Computed values

Al₄W in Cm | HSE06+D3 | unit-cell volume (30 atoms) 456.9 Å³